PtSn2 on Si(001) | r2SCAN with HSE06 band edges (remark: this method failed its lab check) | n-type SBH 0.64 eV | p-type SBH 0.47 eV
triclinic Pu₃ZnTl₂O₁₂ [P1̄, #2] | r2SCAN+U | atomic volume 17.3 Å3/atom
monoclinic Ca₂GeP₂ [P2₁/c, #14] | r2SCAN + SOC | spin-orbit-induced spin splitting in the valence band 0.00 meV | valence-band spin-splitting coefficient α 0.00 eV Å | spin splitting ΔCB 0.00 meV | conduction band spin splitting parameter αc 0.00 eV Å
tetragonal Ni₂PrB₂C [I4/mmm, #139] | r²SCAN | phonon contribution to the Helmholtz free energy (T = 50 K) 68 meV atom⁻¹ | phonon contribution to the Helmholtz free energy (T = 100 K) 67 meV atom⁻¹ | phonon contribution to the Helmholtz free energy (T = 200 K) 57 meV atom⁻¹ | phonon contribution to the Helmholtz free energy (T = 298 K) 39 meV atom⁻¹ | phonon contribution to the Helmholtz free energy (T = 600 K) -51 meV atom⁻¹ | phonon contribution to the Helmholtz free energy (T = 1000 K) -225 meV atom⁻¹
Ta4NiSi [I422] | r²SCAN | elastic shear modulus 133 GPa | modulus of elasticity in tension 335 GPa | lateral contraction ratio ν 0.26 | density 14.2 g/cm3 | hydrostatic bulk modulus 232 GPa | universal elastic anisotropy index 0.05
MgRu6Si5 [Immm] | PBEsol+DMFT at 600 K with a fixed double counting | proportion of states on the magnetic ions at the poorer edge of the DMFT band gap, defined as 0 if the gap is absent or set by a broad band 0.00 %
orthorhombic RhCa₄ [Cmce, #64] | r2SCAN+rVV10 | formation energy -0.19 eV/atom
Ti3Se4 [P63/m], Nb substituting for Ti, 1 in 12 | PBEsol | energy of substitution 0.92 eV